Calculated properties

DFT (r2SCAN) predicts that KSrTi₂O₆ (P4/mmm) has a unit-cell volume of 120.1 Å³ and a number of formula units Z of 1.
DFT-PBEsol gives RbCdInCl₆ (P312) a unit-cell volume (Z = 1) of 279.4 Å³.